First-principles data

formula  space group  functional  root-mean-square Fermi velocity [10⁵ m/s]  plasma frequency along a [eV]  plasma frequency along b [eV]  plasma frequency along c [eV]
ordered TiGe0.25Si1.75  P-1, No. 2  r²SCAN  4.54  3.37  2.44  3.27
AsSY2  R-3m, No. 166  r²SCAN  8.38  4.73  4.73  5.30
Pt2AuZn4  Cmmm  r²SCAN  9.26  3.97  6.20  7.04
In3Sn3Sb2  P-4m2  r²SCAN  7.17  2.89  2.89  1.63
Zr2NiAl3 intermetallic  R-3m, No. 166  r²SCAN  3.21  2.10  2.10  1.71